Simulation summary

PtCu4Ga [P-3m1] by r2SCAN (remark: elastically unstable) => stiffness coefficient c11 258 GPa, stiffness coefficient c12 132 GPa, stiffness coefficient c13 106 GPa, stiffness coefficient c33 338 GPa, stiffness coefficient c44 13.8 GPa, stiffness coefficient c14 -32.0 GPa
Y6Si2SbSe3 [C2/m] by r²SCAN+rVV10 => stiffness coefficient c44 71.8 GPa, stiffness coefficient c55 41.2 GPa, stiffness coefficient c66 39.3 GPa, stiffness coefficient c15 14.1 GPa, stiffness coefficient c25 -7.4 GPa, stiffness coefficient c35 -5.9 GPa
BaCu2Al5 [Immm] by r2SCAN => stiffness coefficient c44 53.3 GPa, stiffness coefficient c55 59.2 GPa, stiffness coefficient c66 74.8 GPa
C16H13N3S [P-1] by r²SCAN+rVV10 => stiffness coefficient c44 3.5 GPa, stiffness coefficient c55 6.0 GPa, stiffness coefficient c66 9.9 GPa, stiffness coefficient c14 -1.0 GPa, stiffness coefficient c15 0.6 GPa, stiffness coefficient c16 11.8 GPa